{"formula": "hexagonal SrMgPt", "sg": "P-62m", "xc": "DFT-r2SCAN", "unscreened intraband plasma energy [eV]": 3.72, "lowest volume plasmon energy Ep [eV]": 7.84, "−Re(ε)/Im(ε) at a wavelength of 633 nm": 0.66, "opaque-surface solar absorptance α_sol [%]": 40, "visible light transmittance of a 10 nm film [%]": 38, "spectral width of the hyperbolic regime [eV]": 0.00}
{"formula": "PtAg3", "sg": "P4/mmm", "xc": "DFT-r2SCAN", "unscreened intraband plasma energy [eV]": 7.26, "minimum Drude plasma frequency over polarization directions [eV]": 6.45, "−Re(ε)/Im(ε) at a wavelength of 633 nm": 0.77, "opaque-surface solar absorptance α_sol [%]": 27, "visible light transmittance of a 10 nm film [%]": 34, "spectral width of the hyperbolic regime [eV]": 0.00}
{"formula": "tetragonal ordered PdIn0.75Al0.25", "sg": "P4/mmm", "xc": "DFT-r2SCAN", "unscreened intraband plasma energy [eV]": 7.33, "minimum Drude plasma frequency over polarization directions [eV]": 6.79, "lowest volume plasmon energy Ep [eV]": 12.17, "−Re(ε)/Im(ε) at a wavelength of 633 nm": 0.66, "opaque-surface solar absorptance α_sol [%]": 30, "visible light transmittance of a 10 nm film [%]": 46}
{"formula": "rhombohedral TbMo6S8", "sg": "R-3", "xc": "DFT-r2SCAN", "unscreened intraband plasma energy [eV]": 1.47, "minimum Drude plasma frequency over polarization directions [eV]": 1.00, "lowest volume plasmon energy Ep [eV]": 21.62, "opaque-surface solar absorptance α_sol [%]": 60, "visible light transmittance of a 10 nm film [%]": 25, "spectral width of the hyperbolic regime [eV]": 0.00}
{"formula": "cubic TiVRuAl", "sg": "F-43m", "xc": "DFT-r2SCAN", "unscreened intraband plasma energy [eV]": 3.53, "lowest volume plasmon energy Ep [eV]": 18.73, "opaque-surface solar absorptance α_sol [%]": 49, "visible light transmittance of a 10 nm film [%]": 18, "mean imaginary part of the interband dielectric function from 800 to 2500 nm": 12}
{"formula": "Mg8PtIn5", "sg": "I-4m2", "xc": "DFT-r2SCAN", "unscreened intraband plasma energy [eV]": 4.26, "lowest volume plasmon energy Ep [eV]": 11.52, "−Re(ε)/Im(ε) at a wavelength of 633 nm": 0.94, "opaque-surface solar absorptance α_sol [%]": 22, "visible light transmittance of a 10 nm film [%]": 16, "spectral width of the hyperbolic regime [eV]": 0.00}
{"formula": "Cs2OsP2", "sg": "Ibam", "xc": "r²SCAN+rVV10", "unscreened intraband plasma energy [eV]": 2.19, "minimum Drude plasma frequency over polarization directions [eV]": 0.68, "lowest volume plasmon energy Ep [eV]": 5.49, "opaque-surface solar absorptance α_sol [%]": 73, "visible light transmittance of a 10 nm film [%]": 67, "spectral width of the hyperbolic regime [eV]": 0.62}
{"formula": "tetragonal BaMn2C2", "sg": "I4/mmm", "xc": "DFT-r2SCAN", "unscreened intraband plasma energy [eV]": 2.55, "minimum Drude plasma frequency over polarization directions [eV]": 2.20, "lowest volume plasmon energy Ep [eV]": 10.98, "opaque-surface solar absorptance α_sol [%]": 60, "visible light transmittance of a 10 nm film [%]": 39, "spectral width of the hyperbolic regime [eV]": 0.00}
{"formula": "orthorhombic Y2RhPdGa4", "sg": "Amm2", "xc": "DFT-r2SCAN", "unscreened intraband plasma energy [eV]": 4.37, "minimum Drude plasma frequency over polarization directions [eV]": 3.73, "lowest volume plasmon energy Ep [eV]": 14.00, "−Re(ε)/Im(ε) at a wavelength of 633 nm": 0.14, "opaque-surface solar absorptance α_sol [%]": 43, "visible light transmittance of a 10 nm film [%]": 30}
{"formula": "tetragonal CaSnAs", "sg": "P4/nmm", "xc": "r²SCAN+rVV10", "unscreened intraband plasma energy [eV]": 4.37, "minimum Drude plasma frequency over polarization directions [eV]": 1.97, "lowest volume plasmon energy Ep [eV]": 14.09, "opaque-surface solar absorptance α_sol [%]": 53, "spectral width of the hyperbolic regime [eV]": 0.40}
{"formula": "orthorhombic LaAgIn2", "sg": "Cmcm", "xc": "DFT-r2SCAN", "unscreened intraband plasma energy [eV]": 4.35, "minimum Drude plasma frequency over polarization directions [eV]": 2.75, "lowest volume plasmon energy Ep [eV]": 11.29, "−Re(ε)/Im(ε) at a wavelength of 633 nm": 0.18, "opaque-surface solar absorptance α_sol [%]": 44, "visible light transmittance of a 10 nm film [%]": 33}
{"formula": "SrCaSi4", "sg": "I-4m2", "xc": "DFT-r2SCAN", "unscreened intraband plasma energy [eV]": 3.91, "minimum Drude plasma frequency over polarization directions [eV]": 3.00, "lowest volume plasmon energy Ep [eV]": 14.35, "−Re(ε)/Im(ε) at a wavelength of 633 nm": 0.33, "opaque-surface solar absorptance α_sol [%]": 42, "visible light transmittance of a 10 nm film [%]": 42}